DFT results

| compound | symmetry | case | theory | remark | result | observed |
|---|---|---|---|---|---|---|
| Mo in place of Co at the interface of CoSi2(001) on Si0.5Ge0.5(001) | - | 1.62×10¹⁴ per cm² | r²SCAN | a lone dopant may differ; an idealized interface; this method failed its lab check | shift of the electron barrier (doped less clean) 0.10 eV | - |
| Ni₆O₇ | P-1 | calculated at 600 K | r²SCAN+U | - | cubic forces at classical thermal displacements percent of harmonic 23; four phonon percent of heat carrying phonons scattering 7; tunnelling percent of conductivity 18 | - |
| Sn₄PbHgSe₆ | C2/m | - | MACE-MPA-0 (machine-learned potential) | - | formation energy -0.4 eV/atom | - |
| cubic Laves phase LuAl₂ | Fd-3m | - | GGA-PBE | - | lattice constant a 7.747 Å | a = 7.742 Å (Cu2Mg type) |
| Cu4ZrS4 | I-42m | - | r²SCAN | without LO-TO splitting | highest zone-center phonon frequency 426 cm-1 | - |
| TaSn₂(010) surface | Fddd | film thickness 9.8 Å | r²SCAN | - | work function 4.0 eV | - |
| AgGaTeSe(20-1) surface | Cc | - | r²SCAN+rVV10 | - | surface energy 0.4 J/m2 | - |
| MnZnF₄ | Pnc2 | - | GGA-PBEsol | not the ground state | formation energy -2.3 eV/atom | - |
| rutile PtO₂(110) surface | P4₂/mnm | - | r²SCAN | - | surface energy 1.3 J/m2 | - |
| Pt2AuIn | I4/mmm | - | HSE | - | theoretical band gap 0.0 eV | - |
| Na2AgRhF8 | Cmmm | - | r²SCAN | - | field gradient Vzz (Rh) -20.8 ×10²¹ V/m²; field gradient's asymmetry (Rh) 0.24 | - |
| SrSc₂S₄ | Pnma | electrons as charge carriers | HSE06 + SOC | - | highest power factor over relaxation time (300 K) 4.0 ×10¹⁰ W/(m K² s); highest power factor over relaxation time (600 K) 11 ×10¹⁰ W/(m K² s); highest power factor over relaxation time (900 K) 19 ×10¹⁰ W/(m K² s) | - |